When Li11Ir7Pt4Ga22 (I4/mmm) is calculated with r²SCAN, the unit-cell volume is 1221 Å³ and the number of formula units Z is 2.

When SrSmIr (Cmcm) is calculated with r²SCAN, the unit-cell volume (12 atoms) is 380.8 Å³.

We ran GGA-PBE on cubic zirconium dioxide (Fm-3m) and found that its unit-cell volume is 133.8 Å³ and its number of atoms in the cell is 12.

When LiC (Immm) is calculated with HSE, the unit-cell volume (8 atoms) is 92.74 Å³.

We ran MS2 on helvine (Be3Mn4Si3O12S) and found that its unit-cell volume is 562.1 Å³ and its number of formula units Z is 2.

When C6H10Cl4N4Sn (P-1) is calculated with HSE06+D3, the unit-cell volume (Z = 1) is 351.8 Å³ and the volume per atom is 14.07 Å³.

When Pt2B (Pnnm) is calculated with r²SCAN, the unit-cell volume is 78.54 Å³ and the number of formula units Z is 2.

When Ga4P2SbAs (Pm) is calculated with LDA, the unit-cell volume is 178.8 Å³ and the number of formula units Z is 1.

We ran r²SCAN on LiAlS2 (I-42d) and found that its unit-cell volume is 316.8 Å³ and its number of formula units Z is 4.

When Mg2CdZnTe4 (I-4) is calculated with GGA-PBEsol, the unit-cell volume is 514.0 Å³, the number of formula units Z is 2 and the volume per atom is 32.12 Å³.

When MoPt2 (I4/mmm) is calculated with optB88-vdW, the unit-cell volume (6 atoms) is 93.71 Å³ and the volume per atom is 15.62 Å³.

When CuSbSe (Pmn21) is calculated with r²SCAN, the unit-cell volume is 128.2 Å³, the number of formula units Z is 2 and the volume per atom is 21.37 Å³.

When La3YTeSe3At4 (Cm) is calculated with r2SCAN+D3(BJ), the unit-cell volume is 938.2 Å³ and the number of atoms in the cell is 24.

When Ca3GeO5 (Pmn21) is calculated with r²SCAN, the unit-cell volume (Z = 2) is 259.9 Å³.

We ran r²SCAN on ZrPdIn (P63/mmc) and found that its unit-cell volume is 113.9 Å³ and its number of formula units Z is 2.

We ran GGA-PBEsol on Hf2AgAs4 (P-4m2) and found that its unit-cell volume (Z = 1) is 133.0 Å³.

When LiIrSn4 (I4/mcm) is calculated with r2SCAN+rVV10, the unit-cell volume is 492.5 Å³ and the number of formula units Z is 4.

We ran CHGNet 0.3.0 (machine-learned potential) on Ga4As3Bi (Pmm2) and found that its unit-cell volume (8 atoms) is 206.9 Å³ and its volume per atom is 25.87 Å³.

We ran SevenNet-0 (machine-learned potential) on Mg3Lu (Fm-3m) and found that its unit-cell volume is 384.0 Å³, its number of atoms in the cell is 16 and its volume per atom is 24.00 Å³.

We ran PET-MAD-S 1.6+D3(BJ) (machine-learned potential) on Sc4AlInN6 (Cmmm) and found that its unit-cell volume is 262.8 Å³ and its number of atoms in the cell is 24.

We ran GGA-PBE on TiNbGe2Si2 (F222) and found that its unit-cell volume (24 atoms) is 371.2 Å³.

We ran r2SCAN+rVV10 on ScZr5CuTe2 (Amm2) and found that its unit-cell volume (Z = 2) is 385.4 Å³.

When Zn8NiSc15O32 (C2/m) is calculated with HSE, the unit-cell volume (112 atoms) is 1317 Å³ and the volume per atom is 11.76 Å³.

When CsNbS2 (P-6m2) is calculated with GGA-PBEsol, the unit-cell volume is 86.65 Å³ and the number of atoms in the cell is 4.